Simulation summary

r2SCAN + SOC predicts that hole transport in CuAlGeS4 in I-4, #82 has a peak thermoelectric power factor per relaxation time at 300 K of 36 ×10¹⁰ W/(m K² s), a peak thermoelectric power factor per relaxation time at 600 K of 38 ×10¹⁰ W/(m K² s) and a peak thermoelectric power factor per relaxation time at 900 K of 37 ×10¹⁰ W/(m K² s).
HSE06 + SOC gives hole transport in Ag3TaTe4 in P-43m, #215 a maximum PF/τ at 300 K with a Seebeck coefficient of at least 100 μV/K in magnitude of 6.4 ×10¹⁰ W/(m K² s).